| crystal | symmetry | system | method | result |
|---|---|---|---|---|
| SnCr$_{2}$CdO$_{6}$ | R3 | - | AK13 | largest spin moment on one atom 2.976 μB |
| Li3NbO4 | I-43m | - | r2SCAN | elastic constant (C11) 156 GPa; elastic constant (C12) 78.5 GPa; elastic constant (C44) 90.4 GPa |
| InCsSb | C2/m | - | r²SCAN+rVV10 | electron mass (along b) 0.14 m_e; electron mass (at 6° from the normal to the bc plane) 0.20 m_e; electron mass (at 6° from c) 0.42 m_e |
| TaZrSi$_{2}$As$_{2}$ | P4mm | - | r2SCAN | band centre from the Fermi level (filled shells, As 4s) -11.08 eV; electrons per atom (filled shells, As 4p) 3.5; band centre from the Fermi level (filled shells, As 4p) -3.24 eV |
| RhIn$_{7}$Se$_{20}$ (110) | P1 | - | r²SCAN+rVV10 | surface energy 0.21 J/m2 |
| Ni3P | I-4 | at 600 K | r2SCAN | median free path (heat carriers) 10 nm; median speed (heat carriers) 2.6 km/s; median lifetime (heat carriers) 3.0 ps |
| Pd$_{4}$Mg$_{2}$Y$_{3}$ | C2/m | - | r2SCAN | mean Bader charge (Y) 1.65 e; mean Bader charge (Mg) 1.43 e; mean Bader charge (Pd) -1.95 e |
| Ca2Pd6Sb3 | P-62m | - | r2SCAN | states at the Fermi level per eV per atom of its element (Ca 3d) 0.20; states at the Fermi level per eV per atom of its element (Pd 4d) 0.18; states at the Fermi level per eV per atom of its element (Sb 5s) 0.032; states at the Fermi level per eV per atom of its element (Sb 5p) 0.27 |